crystal  space group  system  method  remark  result
MnCs2I2Br4  I4/mmm  -  r2SCAN+U+rVV10  -  ⟨q_Bader⟩(Cs) 0.85 e; ⟨q_Bader⟩(Mn) 1.33 e; ⟨q_Bader⟩(I) -0.34 e; ⟨q_Bader⟩(Br) -0.59 e
SnNbSSe3  Cm  -  DFT-HSE06  -  DOS near EF (about ±0.2 eV) 0.259 states/eV per atom
SnGeC4Si2  I-4  -  DFT (LDA)  doubtful: it includes the strain energy of another functional's geometry  energy relative to the composition-weighted average of SnGe5Si2 and SnC5Si2 in their I-4 forms -173.4 meV/atom
RuCaAsF  P4/nmm  -  PET-MAD-S 1.6 (machine-learned potential)  -  bulk modulus B0 85 GPa
Cr2SiO4  Fddd  neutral chromium vacancy (V_Cr), in the chromium-rich limit  r2SCAN+U  -  Δμ_tot 2 μB
ScTl3Si2Te6  P-31c  temperature: 600, bands: hse06, carriers: electrons, doping: 19  strained cells' stresses (r2SCAN+rVV10)  -  longitudinal elastic modulus (AMSET input) 46 GPa
Ba2MgAu  Amm2  -  DFT-PBEsol  -  V/N 36.3 Å³ per atom
FeZnCuLaO6  Pc  -  r2SCAN+U  -  TN 50 K; MFA critical temperature Tc 73 K; Curie–Weiss θ -9.2 K; bandwidth of the spin-wave dispersion 14 meV; maximum magnon velocity v_max 3.8 km/s; lowest spin-wave speed c_min 2.1 km/s
MgAl2O4  Cmcm  interstitial Al  DFT-HSE06  -  transition level (+3/+1) above Ev 4.82 eV; transition level (+3/+1) below Ec 2.30 eV
strontium chromium oxide (Sr5Cr5O14)  R-3m  -  r2SCAN+U  -  Fermi-level density of states 0.39 per eV per atom
L21 SnCo2Sc  -  under an applied pressure of 10 GPa  DFT-HSE06  doubtful  lowest zone-center optical phonon frequency (negative if imaginary) 168.5 1/cm
SnCuLaSeS2  Cmcm  -  r2SCAN shifted to the HSE06 gap  -  calculated absorption threshold measured from the band-gap energy 0.24 eV; energy at which direct absorption first reaches 10 per micrometre 2.68 eV; α_direct at λ = 589 nm 0.00 per μm; photovoltaic efficiency limit of a 0.5 μm film from direct optical transitions 15.8 %
BaKBiTe3  P21/m  -  DFT-r2SCAN  -  direction-averaged hole mass mh (harmonic mean) 1.108 m0
copper manganese sulfide (Cu3MnS4)  I-42m  (101) face, top layer Cu, then S, Cu, S and Mn  DFT-r2SCAN  -  work function φ 5.72 eV
thiospinel Co2CuS4  -  (111) face, top layer Cu, then 3 S  DFT-r2SCAN  -  work function φ 5.94 eV
intermetallic Rh6In5Al  Cmmm  -  DFT-r2SCAN  -  optical reflectivity R at 450 nm 42 %; optical reflectivity R at 550 nm 49 %; optical reflectivity R at 633 nm 50 %; optical reflectivity R at 650 nm 49 %
rhombohedral Co17Th2  -  -  DFT-r2SCAN  -  maximum ρλ over the transport axes 18.1 ×10⁻¹⁶ Ω m²; spin polarization of the current 74 %
SnSiGe2  P3m1  -  HISS  -  calculated direct gap Eg,dir 0.411 eV
barium telluride (BaTe5)  Cmmm  -  r2SCAN+rVV10  -  5p orbital population per Ba atom (occupied states) 6.0; barium 5p band centre (filled states only, Fermi level at zero) -14.08 eV; 5s orbital population per Te atom (occupied states) 1.9; tellurium 5s band centre (filled states only, Fermi level at zero) -11.42 eV; 5p orbital population per Te atom (occupied states) 4.3; tellurium 5p band centre (filled states only, Fermi level at zero) -3.10 eV
BeAu on Si(001)  -  -  r2SCAN with HSE06 band edges  this method failed its lab check  electron barrier height 0.65 eV; hole barrier height 0.46 eV
strontium ruthenium cobalt oxide (SrRuCoO6)  P312  -  DFT-PBEsol  -  maximum spin magnetic moment on a single atom 0.626 μB
BaCo2In9  P6/mmm  -  DFT-r2SCAN  -  wavelength at the reflectance minimum 550 nm; reflectance at the dip 59 %
HfRh6Al5  Cmmm  -  DFT-r2SCAN  -  Fermi-level density of states 0.30 per eV per atom
intermetallic Ru2CoNiAl4  P4/mmm  neutral cobalt vacancy (V_Co), 32 atoms per supercell, pure elements as reference  DFT-r2SCAN  -  E_form 1.97 eV